Calculated properties

HfV2Mo (space group Immm) by r²SCAN -> ρλ along the worst axis 17.7 ×10⁻¹⁶ Ω m²
MgSc8S4 (space group I4/m) by r²SCAN -> S quadrupolar coupling constant CQ (absolute value) 1.65 MHz, highest S NQR frequency 0.840 MHz
InTa3S6 (space group P63/mcm) by HSE -> calculated bandgap 0.00 eV
BiZnF5 (space group P2_1/c) by r²SCAN -> DOS effective mass md* of the conduction band 0.76 m0, effective density of states at the conduction band edge at 300 K 1.7e+19 cm^-3, energy separation between the two lowest conduction bands 0.91 eV, hole mass 4.3 m0, mdh* 5.0 m0, Nv at 300 K 2.8e+20 cm^-3
Li3VO4·8H2O (space group P1) by r²SCAN and r²SCAN+rVV10 (remark: signs depend on the cell's orientation) -> Pockels coefficient r32 -1.98 pm/V, Pockels coefficient r43 -1.82 pm/V, Pockels coefficient r11 -1.78 pm/V, Pockels coefficient r22 1.69 pm/V, Pockels coefficient r62 1.58 pm/V, Pockels coefficient r21 1.37 pm/V
Tb3ONSe2 (space group C2/m), Zr_Tb, site 4i at 0.39 0 0.06 by HSE (remark: further charges may be stable; 4f levels left out) -> trap level Et − Ev (0/+) 2.88 eV, trap depth Ec − Et (0/+) 0.06 eV
CsCa(N3)3·H2O (space group P-1), N vacancy, site 2i at 0.04 0.82 0.45 by r²SCAN with HSE06 band edges -> trap level Et − Ev (0/+) 3.49 eV, trap depth Ec − Et (0/+) 1.92 eV, trap level Et − Ev (-/0) 4.53 eV, trap depth Ec − Et (-/0) 0.88 eV, trap level Et − Ev (2-/-) 5.21 eV, trap depth Ec − Et (2-/-) 0.19 eV
BaAuSn (space group Imm2) by r²SCAN -> ρλ along the worst axis 69.8 ×10⁻¹⁶ Ω m²